Simulation summary

Be(SCN)2 (space group C2, #5) was studied in DFT-LDA, where its volumetric mass density equals 1.70 g/cm^3. Li2MnCrO4 (space group C2/m) was studied in r2SCAN+U, where its volumetric mass density equals 4.25 g/cm^3 and its ΔE vs. competing phases equals 29 meV/atom. Within r2SCAN meta-GGA, ThFe2P2 (space group P4/nmm) (no spin) is found to have a volumetric mass density of 9.22 g/cm^3, a cohesive energy Ec of 5.17 eV/atom and a DOS at the Fermi level of 0.811 per eV per atom. rhombohedral perovskite BiAlO3 was studied in r2SCAN+U, where its volumetric mass density equals 8.47 g/cm^3 and its ΔE vs. competing phases equals 53 meV/atom. When it is measured, the density is 8.201 g/cm³ (perovskite, from unit-cell volume). BaFeO3 (space group R3m, #160) was studied in r2SCAN+U, where its volumetric mass density equals 6.08 g/cm^3 and its ΔE vs. competing phases equals -49 meV/atom. In experiments on BaFeO3 (perovskite type), the density is 6.303 g/cm³ (X-ray cell volume). Within r2SCAN meta-GGA, Zn2Pt3O8 (space group P-1, #2) is found to have a volumetric mass density of 9.19 g/cm^3, a ΔE vs. competing phases of 32 meV/atom and a cohesive energy Ec of 4.21 eV/atom. KCrCl3 (space group Pnma, #62) was studied in r2SCAN+U, where its volumetric mass density equals 2.65 g/cm^3 and its ΔE vs. competing phases equals -5 meV/atom. Within r2SCAN+rVV10, YCl3 (space group C2/m, #12) is found to have a volumetric mass density of 2.71 g/cm^3, a ΔE vs. competing phases of 20 meV/atom and a cohesive energy Ec of 4.75 eV/atom. In experiments on it, the density is 2.67 g/cm³ and the cohesive energy is 4.64 eV per atom (heats of formation).